Computed values

Task: estimate the hybrid DFT (HSE06) result for NaZnAs (space group P-6m2).
Answer: volume of the unit cell 69.00 Å³, number of atoms in the cell 3 and volume per atom 23.00 Å³

Q: What does MACE-MPA-0 (machine-learned potential) give for CuZnN (space group F-43m)?
A: The volume of the unit cell (Z = 4) is 136.0 Å³.

Q: What does r2SCAN+rVV10 give for Ge5Se4S (space group R-3m)?
A: The volume of the unit cell (hexagonal axes, 60 atoms) is 1392 Å³.

Q: What does PBE+D3(BJ) give for W2S3Se (space group Pmn21)?
A: The volume of the unit cell is 216.1 Å³ and the number of formula units Z is 2.

Task: estimate the DFT (r2SCAN) result for Ga2ZrO3 (space group P2_1/c).
Answer: volume of the unit cell (Z = 4) 337.4 Å³ and volume per atom 14.06 Å³

Q: What does PET-OMat-S (machine-learned potential) give for SnCdTeSe (space group P4/mmm)?
A: The volume of the unit cell is 113.8 Å³, the number of formula units Z is 1 and the volume per atom is 28.45 Å³.

Task: estimate the r2SCAN+rVV10 result for C12H4At4Se2S4 (space group P-1).
Answer: volume of the unit cell 474.8 Å³ and number of formula units Z 1

Q: What does DFT-PBEsol give for CdZnS2 (space group P3m1)?
A: The volume of the unit cell is 87.84 Å³ and the number of formula units Z is 1.

Task: estimate the r2SCAN+rVV10+SOC result for IrZnCuGa (space group F-43m).
Answer: volume of the unit cell 212.4 Å³ and number of atoms in the cell 16

Task: estimate the DFT (r2SCAN) result for TiW4 (space group I4/mmm).
Answer: volume of the unit cell 158.6 Å³ and number of atoms in the cell 10

Task: estimate the hybrid DFT (HSE06) result for Cd12Ge17B8O58 (space group P-4).
Answer: volume of the unit cell (95 atoms) 1058 Å³ and volume per atom 11.14 Å³

Q: What does DFT (r2SCAN) give for K2LiCrH6 (space group P-3m1)?
A: The volume of the unit cell (Z = 1) is 139.6 Å³.